| Compound | Symmetry | Method | Bare intraband plasma frequency ħω_p [eV] | Minimum unscreened ħω_p over polarizations [eV] | Energy of the lowest plasmon mode [eV] | Plasmonic figure of merit −ε′/ε″ at 633 nm | Total solar absorptance of an opaque surface [%] | T_vis of a 10 nm film [%] |
|---|---|---|---|---|---|---|---|---|
| Sc2InAl5 | Amm2, no. 38 | r2SCAN meta-GGA | 4.82 | 4.60 | 14.51 | 0.08 | 38 | 16 |
| Ni4RhZn5 | P4/mmm, no. 123 | r2SCAN meta-GGA | 4.94 | 4.22 | 13.73 | 0.45 | 37 | 32 |